Formula; Space group; Functional; Result
orthorhombic BaBiCuS₃; Cmcm; PBEsol; "unit cell volume 559.5 Å³; number of atoms in the cell 24"
orthorhombic Co₄NiPd₃; Amm2; PBEsol; unit cell volume (16 atoms) 194.0 Å³
tetragonal F₆InNaRb₂; I4/m; HSE06; "unit cell volume 334.9 Å³; number of formula units Z 2"
monoclinic Bi₃Pt₂Sb; P2₁; vdW-DF-cx; "unit cell volume 297.6 Å³; number of atoms in the cell 12"
monoclinic In₄P₆S₁₈; P2₁/c; BEEF-vdW; unit cell volume (Z = 2) 1394 Å³
Sr3Cu2O4Cl2; I4/mmm; r²SCAN+U; "unit cell volume 352.9 Å³; number of atoms in the cell 22; volume per atom 16.04 Å³"
orthorhombic Al₂BaSe₄; Cccm; r2SCAN; "unit cell volume (Z = 4) 819.3 Å³; volume per atom 29.26 Å³"
cubic IrW₃; Pm3̄n; PET-OMat-S (machine-learned potential); "unit cell volume 126.6 Å³; number of atoms in the cell 8; volume per atom 15.82 Å³"
tetragonal OsPt₂V; P4/mmm; PBEsol; "unit cell volume 56.22 Å³; number of formula units Z 1"
rhombohedral C₂TaZr; R3̄m; SevenNet-0 (machine-learned potential); "unit cell volume (hexagonal axes) 145.2 Å³; number of atoms in the cell 12"
monoclinic ordered Ge₀.₈₇₅Si₀.₁₂₅; C2/m; LDA; "unit cell volume 688.1 Å³; number of atoms in the cell 32"
rhombohedral BaCaTe₂; R3m; PBEsol; "unit cell volume (hexagonal axes) 434.2 Å³; number of formula units Z 3"
cubic In₃KP₄Sr; P4̄3m; PBEsol; "unit cell volume 265.0 Å³; number of atoms in the cell 9"
cubic F₆HgRb₂; Fm3̄m; PET-MAD-S 1.6 (machine-learned potential); "unit cell volume 650.2 Å³; number of atoms in the cell 36; volume per atom 18.06 Å³"
tetragonal AsInO₈SbY; I4̄m2; MACE-MPA-0 (machine-learned potential); "unit cell volume 332.2 Å³; number of atoms in the cell 24"
Ti3Pd5; Ibam; r2SCAN; unit cell volume (32 atoms) 487.7 Å³